Computed values

When SnCSi2O8 (space group Imm2, orthorhombic) is calculated with r²SCAN, the volume of the unit cell is 238.3 Å³, the number of formula units Z is 2 and the volume per atom is 9.930 Å³.
When NbRuCoAl (space group F-43m, cubic) is calculated with PET-OMat-S (machine-learned potential), the cell volume V is 227.4 Å³, the number of formula units Z is 4 and the volume per atom is 14.21 Å³.
We ran r²SCAN on Be2TiO4 (space group I-42d, tetragonal) and found that its volume of the conventional unit cell (Z = 4) is 241.6 Å³ and its volume per atom is 8.630 Å³.
When MoSe2 (space group P4_2/mnm, tetragonal) is calculated with SCAN, the unit cell volume (Z = 2) is 127.6 Å³ and the volume per atom is 21.27 Å³.
We ran HSE06 on Pt2NiIn (space group P4/mmm, tetragonal) and found that its cell volume (4 atoms) is 61.39 Å³ and its volume per atom is 15.35 Å³.
We ran PBEsol on Bi2OS2 (space group C2/m, monoclinic) and found that its unit-cell volume is 451.6 Å³, its number of atoms in the cell is 20 and its volume per atom is 22.58 Å³.
We ran r²SCAN on Sc6Ni2Al (space group Immm, orthorhombic) and found that its unit cell volume (Z = 4) is 714.2 Å³ and its volume per atom is 19.84 Å³.
We ran r2SCAN+D3(BJ) on Ca4AsS2Cl (space group I4/mmm) and found that its volume of the conventional unit cell is 383.5 Å³ and its number of formula units Z is 2.
We ran PBEsol on CuNi3Sn2Bi (space group Cm, monoclinic) and found that its unit cell volume (Z = 2) is 235.6 Å³ and its volume per atom is 16.83 Å³.
When C6H8CuN10O2 (space group P2_1/c, monoclinic) is calculated with r2SCAN+rVV10, the unit-cell volume (54 atoms) is 491.9 Å³ and the volume per atom is 9.110 Å³.
When ordered MgS0.625Se0.375 (space group P3m1, trigonal) is calculated with PET-OMat-S (machine-learned potential), the volume of the conventional unit cell (16 atoms) is 391.9 Å³.
We ran r²SCAN on MnGa2 (space group P4/mmm, tetragonal) and found that its cell volume is 48.93 Å³ and its number of atoms in the cell is 3.